According to DFT (r2SCAN), Ba3Cu4Ga2 (space group C2/m) has an atomic volume of 25.4 A^3/atom.